r2SCAN meta-GGA gives Pt6CrMo in P4/mmm, no. 123 an unscreened free-electron (Drude) plasma energy of 3.97 eV, an unscreened plasma energy (minimum over polarisation directions) of 2.90 eV, a localized surface plasmon resonance quality factor −ε1/ε2 at 633 nm of 0.06, a solar absorptance of an opaque sample of 33 %, a T_vis of a 10 nm film of 12 % and a hyperbolic window width of 0.00 eV. r2SCAN meta-GGA gives CaPt5Si2 in Immm an unscreened free-electron (Drude) plasma energy of 4.25 eV, an unscreened plasma energy (minimum over polarisation directions) of 3.29 eV, a lowest plasmon excitation energy of 17.27 eV, a localized surface plasmon resonance quality factor −ε1/ε2 at 633 nm of 0.08, a solar absorptance of an opaque sample of 42 % and a T_vis of a 10 nm film of 25 %. r2SCAN meta-GGA predicts that Ga2Zn3Ba3 in Cmcm, no. 63 has an unscreened free-electron (Drude) plasma energy of 2.78 eV, an unscreened plasma energy (minimum over polarisation directions) of 1.74 eV, a lowest plasmon excitation energy of 9.67 eV, a solar absorptance of an opaque sample of 48 %, a T_vis of a 10 nm film of 32 % and a hyperbolic window width of 0.00 eV. r2SCAN meta-GGA predicts that InZrRu2 in P4/mmm, no. 123 has an unscreened free-electron (Drude) plasma energy of 4.68 eV, an unscreened plasma energy (minimum over polarisation directions) of 4.20 eV, a lowest plasmon excitation energy of 12.88 eV, a solar absorptance of an opaque sample of 49 %, a T_vis of a 10 nm film of 22 % and a hyperbolic window width of 0.00 eV. r2SCAN meta-GGA gives Al3Pd2RhHf3 in P-62m, no. 189 an unscreened free-electron (Drude) plasma energy of 3.26 eV, an unscreened plasma energy (minimum over polarisation directions) of 2.43 eV, a lowest plasmon excitation energy of 15.14 eV, a localized surface plasmon resonance quality factor −ε1/ε2 at 633 nm of 0.07, a solar absorptance of an opaque sample of 44 % and a T_vis of a 10 nm film of 29 %. r2SCAN meta-GGA gives In2Hf in Pnma, no. 62 an unscreened free-electron (Drude) plasma energy of 4.18 eV, an unscreened plasma energy (minimum over polarisation directions) of 3.78 eV, a lowest plasmon excitation energy of 12.95 eV, a solar absorptance of an opaque sample of 44 %, a T_vis of a 10 nm film of 19 % and a hyperbolic window width of 0.00 eV. r2SCAN meta-GGA gives Pd3RhCa2Ge4 in P-4m2, no. 115 an unscreened free-electron (Drude) plasma energy of 4.53 eV, an unscreened plasma energy (minimum over polarisation directions) of 2.31 eV, a lowest plasmon excitation energy of 13.95 eV, a localized surface plasmon resonance quality factor −ε1/ε2 at 633 nm of 0.61, a solar absorptance of an opaque sample of 35 % and a T_vis of a 10 nm film of 35 %. r2SCAN meta-GGA predicts that Sr2Au6Ge3 in P-62m has an unscreened free-electron (Drude) plasma energy of 3.84 eV, an unscreened plasma energy (minimum over polarisation directions) of 3.15 eV, a lowest plasmon excitation energy of 12.07 eV, a localized surface plasmon resonance quality factor −ε1/ε2 at 633 nm of 0.32, a solar absorptance of an opaque sample of 40 % and a T_vis of a 10 nm film of 31 %. r2SCAN meta-GGA gives PdRuY2 in P4/mmm, no. 123 an unscreened free-electron (Drude) plasma energy of 3.75 eV, an unscreened plasma energy (minimum over polarisation directions) of 2.73 eV, a lowest plasmon excitation energy of 11.49 eV, a localized surface plasmon resonance quality factor −ε1/ε2 at 633 nm of 0.22, a solar absorptance of an opaque sample of 40 % and a T_vis of a 10 nm film of 30 %. r2SCAN meta-GGA predicts that SnAgBa2 in Fm-3m, no. 225 has an unscreened free-electron (Drude) plasma energy of 3.47 eV, a lowest plasmon excitation energy of 8.81 eV, a solar absorptance of an opaque sample of 54 %, a T_vis of a 10 nm film of 27 % and an average imaginary part of the interband relative permittivity (800–2500 nm) of 6.9. r2SCAN meta-GGA gives ScCu12 in I4/mmm an unscreened free-electron (Drude) plasma energy of 5.43 eV, an unscreened plasma energy (minimum over polarisation directions) of 4.51 eV, a localized surface plasmon resonance quality factor −ε1/ε2 at 633 nm of 0.61, a solar absorptance of an opaque sample of 26 %, a T_vis of a 10 nm film of 28 % and a hyperbolic window width of 0.00 eV. r2SCAN meta-GGA predicts that Ni4MnZr in F-43m, no. 216 has an unscreened free-electron (Drude) plasma energy of 3.22 eV, a lowest plasmon excitation energy of 9.12 eV, a localized surface plasmon resonance quality factor −ε1/ε2 at 633 nm of 0.56, a solar absorptance of an opaque sample of 36 %, a T_vis of a 10 nm film of 23 % and an average imaginary part of the interband relative permittivity (800–2500 nm) of 55.